Calculated properties

With PET-OMAD-S (machine-learned potential), we obtain for NiPdAg2O4 (nickel palladium silver oxide) in P2/m, #10 a conventional cell volume of 98.80 Å³ and a number of formula units Z of 1.